When CaTi4S8 (R-3m) is calculated with DFT (r2SCAN), the average Bader charge of Ca is 1.47 e, the average Bader charge of Ti is 1.82 e and the average Bader charge of S is -1.09 e.
We ran DFT (r2SCAN) on PtGaTaO6 (P4_2nm) and found that its electron Fröhlich coupling constant is 1.23, its Eb (electron polaron) is 87 meV, its electron polaron mass is 0.76 m₀, its hole Fröhlich parameter αh is 3.38 and its hole-polaron binding energy Eb is 248 meV.
When a neutral Ti vacancy (site 2 of 4) in Ti2CuAl (P3m1) (32-atom cell, from the pure elements) is calculated with PET-MAD-S 1.6 (machine-learned potential), the energy of formation is 1.20 eV.
When KZr2(PO4)3 (R-3c) is calculated with DFT (r2SCAN), the DOS effective mass md* of the conduction band is 11 m₀, the conduction-band effective DOS at 300 K is 8.7e+20 cm^-3, the energy separation to the next conduction band is 0.00 eV, the effective mass (holes) is 2.3 m₀, the hole density-of-states effective mass is 2.5 m₀ and the valence band effective density of states Nv at 300 K is 9.7e+19 cm^-3.